r²SCAN+rVV10 gives orthorhombic TlAgPaTe3 [Cmcm] an energy of formation of -0.70 eV per atom.
r2SCAN gives orthorhombic Bi3IrO7(001) [Cmcm] (2 O termination above BiIr) a work function of 5.00 eV.
r²SCAN+rVV10 predicts that cubic HfN(100) deposited on cubic Fe(100) has a work of separation of 2.24 J/m², a shortest distance across of 2.14 Å and a contact potential of -1.67 eV.
r²SCAN+U predicts that trigonal ordered K1.5Na0.5FeO4 [P-3m1] has a shear modulus of 20.1 GPa, a Young's modulus of 50.7 GPa, a Poisson ratio of 0.26, a density of 2.92 g/cm³, a hydrostatic bulk modulus of 34.9 GPa and a universal anisotropy index of 0.51.
GW (G₀W₀@r²SCAN) predicts that tetragonal AgMg2InTe4 [I-42m] has a calculated band gap of 2.42 eV.
PBEsol gives hexagonal CrRh2(0001) [P63/mmc] (12.7-Å-thick slab) a density of states within about 0.2 eV of the Fermi level of 0.761 states/eV per atom.
r2SCAN predicts that orthorhombic PtAgAu4 [Cmc21] has an energy of formation of -0.01 eV per atom.
r2SCAN predicts that the (100) surface of LaYBi [P4/nmm] (9.2 Å film) has a work function of 3.14 eV.